Nb5Co (Cmmm) | HSE | density of states within about 0.2 eV of the Fermi level 0.699 states/eV per atom